Computed values

r2SCAN and r2SCAN+rVV10 predicts that Ti(N3)Cl3 (titanium azide trichloride) [P-1, #2] has a static dielectric constant of 5.9.

r2SCAN+U and HSE06 predicts that La2Mo2O7 [I41/a, #88] has a static dielectric constant of 24.4.

DFT-PBEsol gives AgHgPO4 [Pc] (remark: doubtful) a static dielectric constant of 11.4.

DFT-r2SCAN predicts that ordered CuGa0.5Al0.5Se2 [I-42m, #121] has a static dielectric constant of 10.4.